First-principles data

| Formula | Space group | Functional | r2SCAN Ziman electron-phonon resistivity at 77 K, SOC-corrected where applicable [uOhm cm] |
|---|---|---|---|
| Ir$_3$Zn$_5$ | Cmmm, No. 65 | the Boltzmann equation for a metal (r²SCAN, scaled by Ziman's formula, with PBEsol's spin-orbit correction) | 4.79 |
| CaPt$_4$In$_6$ | I-42m, No. 121 | the Boltzmann equation for a metal (r²SCAN, scaled by Ziman's formula, with PBEsol's spin-orbit correction) | 15.87 |
| ZrGeSb | P4/nmm | the Boltzmann equation for a metal (r²SCAN, scaled by Ziman's formula, with PBEsol's spin-orbit correction) | 3.68 |